Calculated properties

Q: What does r2SCAN+rVV10 give for C16 Zr2Rh?
A: The total magnetic moment per atom is 0.00 Bohr magnetons per atom.